Calculated properties

r2SCAN+rVV10 run on C15H16O2S (No. 2) finished: first-order pressure coefficient of the electronic gap = -107 meV/GPa, calculated ∂Eg/∂(ln V) = 1.25 eV, calculated slope of the minimum direct gap vs. ln(V/V0) = 0.63 eV, modulus of hydrostatic compression = 11.6 GPa
DFT-r2SCAN run on PtSn5 (No. 140) finished: plasma frequency ωp = 4.69 eV, vF,rms = 6.39 ×10⁵ m/s, product of resistivity and mean free path = 15.6 ×10⁻¹⁶ Ω m², plasma frequency along the direction where it is lowest = 4.46 eV, max. plasma freq. = 5.10 eV, resistivity scaling figure of merit ρλ for the best axis = 13.2 ×10⁻¹⁶ Ω m²
rev-vdW-DF2 run on Pb2Sn2SeTe3 (No. 160), (0001) biaxial strain, ε = +0.5% finished: average volume per atom = 32.2 A^3/atom
DFT-r2SCAN run on OsGe (No. 198) finished: ΔEf = 0.12 eV per atom
DFT-r2SCAN run on Au2In3 (P-3m1) finished: ΔEf = -0.23 eV per atom
r2SCAN+rVV10 run on BaEuZnTe3 (No. 63) finished: absolute local spin moment on Eu including SOC = 6.84 μ_B, total spin moment M_spin with spin–orbit coupling (SOC) = 6.97 μB per formula unit
DFT-r2SCAN run on Zr2Rh5InB2 (P4/mbm) finished: magnitude of CQ(In) = 91.4 MHz, frequency of the uppermost In NQR line = 15.2 MHz, Vzz(B) = -0.42 ×10²¹ V/m², asymmetry parameter of the electric field gradient at B = 0.62, magnitude of CQ(B) = 0.408 MHz, frequency of the uppermost B NQR line = 0.217 MHz
DFT-r2SCAN run on Rb2SrCu3F12 (No. 12) finished: ΔEf = -2.50 eV per atom
r2SCAN+rVV10 run on Ba2NiPd (No. 160) finished: unscreened Drude plasma energy = 2.26 eV, smallest principal Drude plasma energy ħω_p = 2.12 eV, ħω of the lowest plasmon = 7.87 eV, fraction of incident sunlight absorbed by an opaque specimen = 53 %, daylight transmittance of a 10 nm film = 36 %, hyperbolic bandwidth = 0.00 eV
DFT-r2SCAN run on Ca4Mg3Cu2 (C2/m) finished: reflectivity for light of wavelength 450 nm = 61 %, reflectivity for light of wavelength 550 nm = 69 %, reflectivity for light of wavelength 633 nm = 74 %, reflectivity for light of wavelength 650 nm = 75 %
HISS run on MgCd5S2Te4 (P3m1), at 6 GPa finished: frequency of the lowest Γ-point optical mode (negative values denote imaginary frequencies) = 13.73 cm^-1
DFT-r2SCAN run on MnGa4 (No. 229) (remark: without LO-TO splitting) finished: top zone-centre optical mode = 341 cm^-1